Formula	Symmetry	System	Method	Remark	Result
C6H10CdCl4N2	P21/c	-	r²SCAN+rVV10	-	centroid of the N-projected phonon DOS 728 1/cm; centroid of the H-projected phonon DOS 1697 1/cm; centroid of the Cd-projected phonon DOS 103 1/cm; centroid of the C-projected phonon DOS 864 1/cm; centroid of the Cl-projected phonon DOS 146 1/cm
CaHgAl2Br8	R-3	-	r²SCAN+rVV10	-	effective mass of holes in the a–b plane 5.3 m₀
Zr(PO4)F	C2/c	Zr interstitial, at the defect's most favorable μ limit	r²SCAN with HSE06 band edges	further charges may be stable	midgap formation energy 2.89 eV
ScInTeSe(10-17)	R3m	-	DFT-r2SCAN	-	surface energy 0.26 J/m^2
YNiAl3	Pnma	-	DFT-r2SCAN	-	R at λ = 450 nm 53 %; R at λ = 550 nm 48 %; R at λ = 633 nm 53 %; R at λ = 650 nm 53 %
Mn2PtSb6	P-31m	-	DFT-r2SCAN	-	magnitude of CQ(Sb) 240 MHz; highest NQR transition frequency for Sb 65.9 MHz
SiSe2	P21/c	Se-on-Si antisite, reduced coordinates (0.34, 0.15, 0.72), position 4e	DFT-HSE06	further charges may be stable	(+2/0) level relative to the valence band maximum 0.54 eV; (+2/0) level's depth below the conduction band minimum 2.54 eV; (0/−1) level relative to the valence band maximum 2.04 eV; (0/−1) level's depth below the conduction band minimum 1.04 eV; (−1/−2) level relative to the valence band maximum 2.49 eV; (−1/−2) level's depth below the conduction band minimum 0.60 eV
amorphous LaAlO3	-	Sn on the Al site, averaged over sites, EF = E_VBM, μ_Sn from grey Sn, μ_Al from fcc Al	DFT-r2SCAN	the same calculation in HSE06 failed its lab check; a learned potential made the glass	defect formation energy E_f in the +1 charge state 2.96 eV; defect formation energy E_f in the 0 charge state 5.50 eV; defect formation energy E_f in the -1 charge state 7.29 eV